Computed values

Formula & Space group & System & Functional & Remark & Result \\
\hline
GaN & - & Cd$_{\mathrm{Ga}}$–Be$_{\mathrm{Ga}}$ center & r2SCAN meta-GGA & - & pairing energy (positive means attraction) for (Be$_{\mathrm{Ga}}$–Cd$_{\mathrm{Ga}}$)$^{-}$ from Be$_{\mathrm{Ga}}^{-}$ + Cd$_{\mathrm{Ga}}^{0}$ 0.20 eV; pairing energy (positive means attraction) for (Be$_{\mathrm{Ga}}$–Cd$_{\mathrm{Ga}}$)$^{2-}$ from Be$_{\mathrm{Ga}}^{-}$ + Cd$_{\mathrm{Ga}}^{-}$ -0.37 eV \\
baddeleyite-type HfO$_2$ & - & Lu$_{\mathrm{Hf}}$–La$_{\mathrm{Hf}}$ center & HSE06 hybrid DFT & the host may rearrange around La_Hf–Lu_Hf(0) & pairing energy (positive means attraction) for neutral pair from neutral constituents 0.96 eV \\
α-quartz SiO2 & P3221 & Mg on Si's site next to Mg on Si's site & HSE06 hybrid DFT & Mg_Si–Mg_Si can rearrange into a lower defect; the host may rearrange around Mg_Si(+1); a lower state of Mg_Si(+1) may be missing & pairing energy (positive means attraction) for E$_F$ at the VBM 1.79 eV \\
m-O$_2$Zr & - & Y$_{\mathrm{Zr}}$–Hf$_{\mathrm{Zr}}$ center & HSE06 hybrid DFT & - & pairing energy (positive means attraction) for E$_F$ at midgap 0.01 eV; pairing energy (positive means attraction) for E$_F$ at the CBM 0.01 eV; pairing energy (positive means attraction) for neutral pair from neutral constituents 0.01 eV \\
C & Fd-3m & Be on C's site next to O on C's site & r2SCAN meta-GGA & - & pairing energy (positive means attraction) for (Be$_{\mathrm{C}}$–O$_{\mathrm{C}}$)$^{+}$ from Be$_{\mathrm{C}}^{0}$ + O$_{\mathrm{C}}^{+}$ 4.54 eV; pairing energy (positive means attraction) for (Be$_{\mathrm{C}}$–O$_{\mathrm{C}}$)$^{0}$ from Be$_{\mathrm{C}}^{-}$ + O$_{\mathrm{C}}^{+}$ 5.18 eV; pairing energy (positive means attraction) for (Be$_{\mathrm{C}}$–O$_{\mathrm{C}}$)$^{-}$ from Be$_{\mathrm{C}}^{-}$ + O$_{\mathrm{C}}^{0}$ 5.00 eV; pairing energy (positive means attraction) for (Be$_{\mathrm{C}}$–O$_{\mathrm{C}}$)$^{2-}$ from Be$_{\mathrm{C}}^{2-}$ + O$_{\mathrm{C}}^{0}$ 2.79 eV \\
wurtzite AlN & P63mc & Ge on Al's site next to a vacancy of N & PBE0 & a lower state of Ge_Al–v_N(-3) may be missing & pairing energy (positive means attraction) for (Ge$_{\mathrm{Al}}$–V$_{\mathrm{N}}$)$^{3-}$ from Ge$_{\mathrm{Al}}^{-}$ + V$_{\mathrm{N}}^{2-}$ 3.28 eV \\
β-N$_4$Si$_3$ & - & Si$_{\mathrm{N}}$–O$_{\mathrm{N}}$ center & PBE0 & the host may rearrange around O_N(0) & pairing energy (positive means attraction) for (O$_{\mathrm{N}}$–Si$_{\mathrm{N}}$)$^{-}$ from O$_{\mathrm{N}}^{0}$ + Si$_{\mathrm{N}}^{-}$ 0.93 eV \\
HfO$_4$Zr & Pc, no. 7 & Sr$_{\mathrm{Hf}}$–Sc$_{\mathrm{Hf}}$ center, atomically ordered alloy & HSE06 hybrid DFT & - & pairing energy (positive means attraction) for (Sc$_{\mathrm{Hf}}$–Sr$_{\mathrm{Hf}}$)$^{0}$ from Sc$_{\mathrm{Hf}}^{0}$ + Sr$_{\mathrm{Hf}}^{0}$ 0.71 eV; pairing energy (positive means attraction) for (Sc$_{\mathrm{Hf}}$–Sr$_{\mathrm{Hf}}$)$^{-}$ from Sc$_{\mathrm{Hf}}^{-}$ + Sr$_{\mathrm{Hf}}^{0}$ 0.57 eV; pairing energy (positive means attraction) for (Sc$_{\mathrm{Hf}}$–Sr$_{\mathrm{Hf}}$)$^{3-}$ from Sc$_{\mathrm{Hf}}^{-}$ + Sr$_{\mathrm{Hf}}^{2-}$ -0.26 eV \\
θ-Al2O3 & C2/m & Hf on Al's site next to a vacancy of Al & r2SCAN meta-GGA & - & pairing energy (positive means attraction) for (Hf$_{\mathrm{Al}}$–V$_{\mathrm{Al}}$)$^{+}$ from Hf$_{\mathrm{Al}}^{+}$ + V$_{\mathrm{Al}}^{0}$ 0.53 eV; pairing energy (positive means attraction) for (Hf$_{\mathrm{Al}}$–V$_{\mathrm{Al}}$)$^{0}$ from Hf$_{\mathrm{Al}}^{+}$ + V$_{\mathrm{Al}}^{-}$ 0.80 eV; pairing energy (positive means attraction) for (Hf$_{\mathrm{Al}}$–V$_{\mathrm{Al}}$)$^{-}$ from Hf$_{\mathrm{Al}}^{+}$ + V$_{\mathrm{Al}}^{2-}$ 1.20 eV \\
ZrSiO4 & I41/amd & La on Zr's site next to N on O's site & r2SCAN meta-GGA & La_Zr–N_O(+3) may not be converged; the host may rearrange around La_Zr–N_O(+3); the host may rearrange around N_O(+4) & pairing energy (positive means attraction) for (La$_{\mathrm{Zr}}$–N$_{\mathrm{O}}$)$^{3+}$ from La$_{\mathrm{Zr}}^{-}$ + N$_{\mathrm{O}}^{4+}$ 1.28 eV \\
bixbyite In$_2$O$_3$ & Ia$\bar{3}$, no. 206 & Zr$_{\mathrm{In}}$–Ge$_{\mathrm{In}}$ center & HSE06 hybrid DFT & - & pairing energy (positive means attraction) for Fermi level at the host's own trapped hole's level -0.29 eV; pairing energy (positive means attraction) for E$_F$ at midgap -0.29 eV; pairing energy (positive means attraction) for E$_F$ at the CBM -0.29 eV; pairing energy (positive means attraction) for neutral pair from neutral constituents -0.29 eV \\
cubic Y2O3 & Ia-3 & Si on Y's site next to a vacancy of Y & PBE0 & - & pairing energy (positive means attraction) for (Si$_{\mathrm{Y}}$–V$_{\mathrm{Y}}$)$^{2-}$ from Si$_{\mathrm{Y}}^{+}$ + V$_{\mathrm{Y}}^{3-}$ 1.40 eV \\
GaInO$_4$Zn & P2/m, no. 10 & V$_{\mathrm{Ga}}$–Sn$_{\mathrm{Ga}}$ center, atomically ordered alloy & PBE0 & the host may rearrange around Sn_Ga–v_Ga(+1); the host may rearrange around v_Ga(0); v_Ga can rearrange into a lower defect & pairing energy (positive means attraction) for (Sn$_{\mathrm{Ga}}$–V$_{\mathrm{Ga}}$)$^{+}$ from Sn$_{\mathrm{Ga}}^{+}$ + V$_{\mathrm{Ga}}^{0}$ 0.38 eV \\
rutile O$_2$Sn & P4$_2$/mnm, no. 136 & Nb$_{\mathrm{Sn}}$–Al$_{\mathrm{Sn}}$ center & PBE0 & - & pairing energy (positive means attraction) for (Al$_{\mathrm{Sn}}$–Nb$_{\mathrm{Sn}}$)$^{+}$ from Al$_{\mathrm{Sn}}^{0}$ + Nb$_{\mathrm{Sn}}^{+}$ 0.15 eV; pairing energy (positive means attraction) for (Al$_{\mathrm{Sn}}$–Nb$_{\mathrm{Sn}}$)$^{0}$ from Al$_{\mathrm{Sn}}^{-}$ + Nb$_{\mathrm{Sn}}^{+}$ 0.52 eV \\
4H-SiC & P63mc & Sc on Si's site next to interstitial O & HSE06 hybrid DFT & - & pairing energy (positive means attraction) for E$_F$ at the VBM 1.45 eV; pairing energy (positive means attraction) for E$_F$ at midgap 0.88 eV; pairing energy (positive means attraction) for E$_F$ at the CBM 0.10 eV; pairing energy (positive means attraction) for neutral pair from neutral constituents 1.57 eV \\
α-quartz GeO2 & P3121 & Si on Ge's site next to Y on Ge's site & HSE06 hybrid DFT & Si_Ge–Y_Ge can rearrange into a lower defect; the host may rearrange around Si_Ge–Y_Ge(+2); Y_Ge can rearrange into a lower defect; the host may rearrange around Y_Ge(+2); a lower state of Y_Ge(+2) may be missing & pairing energy (positive means attraction) for Fermi level at the host's own trapped hole's level 0.06 eV \\